First-principles data

BaInSn (space group P63/mmc) | the Boltzmann equation for a metal (r²SCAN, scaled by Ziman's formula, with PBEsol's spin-orbit correction) | resistivity due to phonon scattering at 77 K, calculated with Ziman's formula: 26.80 μΩ·cm